We ran r²SCAN on tetragonal Al$_2$Cu$_2$Pd$_2$HfMg (space group P$\bar{4}$m2) and found that its Cu-site V$_{zz}$ is 1.10 ×10²¹ V/m², its Cu quadrupolar asymmetry parameter η$_Q$ is 0.41, its magnitude of the Cu quadrupole coupling constant is 5.87 MHz and its max. NQR freq. (Cu) is 3.02 MHz.
We ran r²SCAN+U on tetragonal NpTl$_2$F$_6$ (space group P4$_2$/mnm) and found that its Tl-site V$_{zz}$ is 6.24 ×10²¹ V/m² and its Tl quadrupolar asymmetry parameter η$_Q$ is 0.93.